Computed values

clinoenstatite-type magnesium metagermanate, V_Mg^{×} defect, Wyckoff position 4e at (0, 0.09, 0.25), Mg-rich limit; r²SCAN; total magnetic moment change ΔM 0.0 Bohr magnetons
stibivanite-2O (VSb2O5), v_O^{×} defect, O-rich chemical potential, lattice site 4c, frac. coords. [0.16, 0.25, 0.79]; r²SCAN+U; total magnetic moment change ΔM 2 Bohr magnetons
hafnium zirconium oxide (Hf3ZrO8) [P-1], V_Hf^{×} defect, 2i site at (0.22, 0.21, 0.48), Hf-rich conditions; r²SCAN; total magnetic moment change ΔM 0.0 Bohr magnetons
Bi2 Cl1 Gd1 O4 [P4/mmm], V_Gd^{×} defect, Gd-rich regime; r²SCAN; total magnetic moment change ΔM 6 Bohr magnetons
titanium tin oxide (TiSnO4) [Cm], V_Ti^{×} defect, 2a site (0.34, 0, 0.82), Ti-rich conditions; r²SCAN; total magnetic moment change ΔM 0.0 Bohr magnetons
barium chromium fluoride (BaCrF6) [C2/m], V_Cr^{×} defect, Cr-rich regime; r²SCAN+U; total magnetic moment change ΔM 0.0 Bohr magnetons
strontium scandium chromium oxide (Sr3ScCrO6) [R-3c], V_Sr^{×} defect, Sr-rich regime; r²SCAN+U; total magnetic moment change ΔM 2 Bohr magnetons
cadmium zinc sulfide (Cd3ZnS4) [P-43m], V_Cd^{×} defect, Cd-rich regime; r²SCAN; total magnetic moment change ΔM 0.0 Bohr magnetons
Zn2Ge3O8 [C2/m], neutral Ge vacancy, site 2a at 0 0 0, Ge-rich; r²SCAN; total magnetic moment change ΔM 0.0 Bohr magnetons
B4 magnesium selenide, V_Mg^{×} defect, Mg-rich regime; r²SCAN+rVV10; total magnetic moment change ΔM 0.0 Bohr magnetons
barium titanium oxide (Ba3Ti3O8) [P-1], V_O^{×} defect, 2i site at (0.17, 0.66, 0.34), O-rich conditions; r²SCAN+U; total magnetic moment change ΔM 8 Bohr magnetons
sodium zirconium selenide (Na2ZrSe3) [C2/m], V_Zr^{×} defect, Zr-rich regime; r²SCAN; total magnetic moment change ΔM 0.0 Bohr magnetons